DFT results

MgZrSe2 in P63/mmc was studied in SOGGA11, where its unit cell volume (8 atoms) equals 162.0 Å³.

Within SevenNet-0 (machine-learned potential), MgY2Ni9 in R3m is found to have a unit cell volume (hexagonal axes, 36 atoms) of 500.0 Å³.

Within MS-B86bl, BaYCu2Pb2 in P-3m1 is found to have a cell volume (6 atoms) of 159.4 Å³ and a volume per atom of 26.57 Å³.

Within r2SCAN meta-GGA, Pb2MoO4 in P-4 is found to have a unit-cell volume (56 atoms) of 919.0 Å³ and a volume per atom of 16.41 Å³.

Cs6OTeS in P3m1 was studied in DFT (PBEsol), where its unit-cell volume (Z = 1) equals 343.1 Å³ and its volume per atom equals 38.12 Å³.

IrPS in P213 was studied in HSE06 hybrid DFT, where its unit cell volume (12 atoms) equals 179.2 Å³.

KLiWO4 (potassium lithium tungstate) in P63 was studied in r²SCAN+rVV10, where its conventional cell volume equals 236.7 Å³ and its number of formula units Z equals 2.

FeCoNi6 in P4/mmm was studied in MACE-MPA-0 (machine-learned potential), where its cell volume V equals 88.58 Å³, its number of formula units Z equals 1 and its volume per atom equals 11.07 Å³.

Within r2SCAN meta-GGA, trigonal Na4Ti5O12 is found to have a volume of the unit cell of 233.3 Å³ and a number of formula units Z of 1.

Within r2SCAN meta-GGA, Li2Sb in P-62c is found to have a unit cell volume (Z = 6) of 356.9 Å³.

Within r2SCAN meta-GGA, Bi2Mn2O3Se2 in I4/mmm is found to have a volume of the conventional unit cell (18 atoms) of 308.7 Å³ and a volume per atom of 17.15 Å³.

Within r2SCAN meta-GGA, Na4O(O2) in P2/m is found to have a unit-cell volume (Z = 1) of 102.0 Å³.

Within r2SCAN meta-GGA, cubic boron nitride is found to have a unit cell volume of 47.04 Å³, a number of atoms in the cell of 8 and a volume per atom of 5.880 Å³.

Within r²SCAN+rVV10, Mo7Tc2Pb in P4/nmm is found to have a conventional cell volume of 330.6 Å³, a number of atoms in the cell of 20 and a volume per atom of 16.53 Å³.

Rh4Cu3Ag2 in Imm2 was studied in DFT (PBEsol), where its volume of the unit cell equals 244.1 Å³, its number of formula units Z equals 2 and its volume per atom equals 13.56 Å³.

Sc3Y2N5 in I4/mmm was studied in DFT (PBEsol), where its volume of the unit cell (Z = 2) equals 250.2 Å³.

Within r2SCAN meta-GGA, Ca2GaSbN4 in Pmn21 is found to have a volume of the conventional unit cell (Z = 2) of 244.8 Å³ and a volume per atom of 15.30 Å³.

Within PET-OMat-S (machine-learned potential), Co3Au in Pm-3m is found to have a unit cell volume of 50.64 Å³ and a number of formula units Z of 1.

Within MACE-MPA-0 (machine-learned potential), RuRh in P-3m1 is found to have a cell volume V (8 atoms) of 111.7 Å³.

Within r²SCAN-L, FeGaSn in F-43m (remark: not the ground state; doubtful) is found to have a unit cell volume (Z = 4) of 208.9 Å³.

Within DFT-LDA, In5ScN6 in P31m is found to have a unit-cell volume of 178.7 Å³, a number of formula units Z of 1 and a volume per atom of 14.89 Å³.

Within AM05, Cd2SnSSe2 in P-3m1 is found to have a unit cell volume of 138.6 Å³ and a number of formula units Z of 1.

Within DFT (PBEsol), TiRu2Ge in Fm-3m is found to have a unit cell volume (Z = 4) of 217.2 Å³.

Within DFT-LDA, CsCl-type rubidium iodide in Pm-3m is found to have a volume of the unit cell of 76.89 Å³ and a number of formula units Z of 1.